[DFT (r2SCAN)] LuSbO3 [R3m]: unit cell volume (hexagonal axes, 15 atoms) = 251.5 Å³
[rVV10] InBSb2 [P3m1]: unit cell volume = 107.6 Å³, number of formula units Z = 1, volume per atom = 26.91 Å³